Computed values

Crystal	Space group	Method	Result
lithium silver lead fluoride (LiAg₂PbF₈)	P1	r2SCAN meta-GGA	unit-cell volume (Z = 1) 160.8 Å³
HfVO4	P-4m2	MACE-MPA-0 (machine-learned potential)	conventional cell volume 62.99 Å³; number of atoms in the cell 6; volume per atom 10.50 Å³
FePd2Ag	P4/mmm	DFT-LDA	volume of the unit cell 55.69 Å³; number of formula units Z 1; volume per atom 13.92 Å³
SnTiO₂S	P4/mmm	DFT (PBE)	volume of the conventional unit cell (Z = 1) 76.90 Å³; volume per atom 15.38 Å³